Al2GaIn5N2P6 (Cm, No. 8) was studied in GFN1-xTB (tight binding), where its volume of the unit cell equals 711.7 Å³ and its number of formula units Z equals 2.

ZrY2GeTe6 (C2/m, No. 12) was studied in r2SCAN+rVV10, where its conventional cell volume (Z = 2) equals 641.6 Å³.

Within MACE-MPA-0 (machine-learned potential), AlGaPSb (I2_12_12_1, No. 24) is found to have a unit cell volume of 398.2 Å³ and a number of atoms in the cell of 16.

Within r2SCAN+U, CuNiF4 (Cmmm) is found to have a volume of the unit cell of 133.4 Å³, a number of atoms in the cell of 12 and a volume per atom of 11.12 Å³.

Ru3IrAs12 (R-3) was studied in r²SCAN, where its cell volume V (hexagonal axes) equals 924.5 Å³ and its number of atoms in the cell equals 48.

Within r2SCAN+U+rVV10, copper titanium chloride (CuTiCl6) (P-1, No. 2) is found to have a cell volume V (Z = 2) of 369.8 Å³.

LaRh3Ga2 (P6/mmm) was studied in r2SCAN+SOC, where its conventional cell volume equals 104.9 Å³ and its number of formula units Z equals 1.

Within PET-MAD-S 1.6 (machine-learned potential), SnCGeSi5 (Pmm2) is found to have a unit-cell volume (8 atoms) of 152.6 Å³.